Calculated properties

crystal & space group & case & functional & frequency below which heat is carried (50%) [cm-1] & frequency below which heat is carried (90%) [cm-1] \\
\hline
CsPdAlF$_6$ & Pnma & calculated at 300 K & DFT (r2SCAN) & 140 & 536 \\